DFT results

At the r2SCAN+rVV10 level, Fd-3m MgAl2O4(100) on Amm2 BaTiO3(100) shows a shortest nearest-neighbour distance across the interface of 1.77 Å.
At the HSE06 level, ordered Mg<sub>0.8</sub>Zn<sub>0.2</sub>Se (R3m, #160) shows a calculated energy gap of 3.01 eV.
According to r²SCAN, Ti2RuIr (P4/mmm) has a free-carrier plasma frequency of 4.92 eV, an RMS Fermi velocity of 4.52 ×10⁵ m/s, a ρ·λ of 9.94 ×10⁻¹⁶ Ω m², a lowest free-carrier plasma energy of 4.33 eV, a largest intraband plasma frequency of 5.94 eV and an electrical resistivity times electron mean free path (ρ·λ) for transport along the best axis of 6.71 ×10⁻¹⁶ Ω m².
According to r²SCAN, TlBiO<sub>2</sub> (I-4, #82) has a calculated density of 9.07 g/cc, an E<sub>hull</sub> (compound itself excluded from the hull) of -21 meV/atom and a cohesive energy of 3.58 eV atom⁻¹.
According to r²SCAN, carbon incorporated on the boron sublattice in Mo<sub>2</sub>FeB<sub>2</sub> (P4/mbm, #127) (1/12 substitution) has a density of states within about 0.4 eV of the Fermi energy of 0.486 states/eV per atom, a spin polarisation in the vicinity of the Fermi level of 3.77 %, a cell spin magnetic moment of 14.26 μB and a largest single-site spin moment (m<sub>max</sub>) of 2.238 μB.
At the r²SCAN level, ordered In<sub>0.5</sub>Al<sub>0.25</sub>Ga<sub>0.25</sub>Se (C2, #5) shows a harmonic average of the effective mass of holes over crystal directions of 0.463 m_e and a Γ-point frequency of the computational cell's topmost phonon branch of 380.5 cm^-1.
According to r2SCAN+U, Na<sub>2</sub>Ni<sub>3</sub>O<sub>5</sub> (P-1, #2) has a hull distance of 11 meV/atom and a calculated density of 5.24 g/cc.
According to r2SCAN+rVV10 with HSE06 band edges, niobium incorporated on the hafnium sublattice in Hf<sub>2</sub>TeS<sub>6</sub> (C2/m, #12) (at the chemical potential limit most favorable to the defect) (remark: further charges may be stable) has a defect formation enthalpy with the Fermi energy at midgap of 0.67 eV.